Simulation summary

* Zr2NbRu3 [Cmmm]: r2SCAN real permittivity ε′ at 633 nm 8.2, imaginary permittivity ε″ at 633 nm 26
* WNi12Ge3 [P4/mmm]: r2SCAN real permittivity ε′ at 633 nm -11, imaginary permittivity ε″ at 633 nm 30
* Ta5Zn [P4/mmm]: r2SCAN real permittivity ε′ at 633 nm -6.1, imaginary permittivity ε″ at 633 nm 22
* Y2ZrAl [Imm2]: r2SCAN real permittivity ε′ at 633 nm 1.7, imaginary permittivity ε″ at 633 nm 21
* HfTi5C6 [C2/m]: r2SCAN real permittivity ε′ at 633 nm 6.1, imaginary permittivity ε″ at 633 nm 17
* Ca2Mg2Zn [R-3m]: r2SCAN real permittivity ε′ at 633 nm -11, imaginary permittivity ε″ at 633 nm 9.2
* Y4Ni3Ga [Pmm2]: r2SCAN real permittivity ε′ at 633 nm -4.9, imaginary permittivity ε″ at 633 nm 17
* La2NiAl6Si4 [R-3m]: r2SCAN real permittivity ε′ at 633 nm 4.8, imaginary permittivity ε″ at 633 nm 19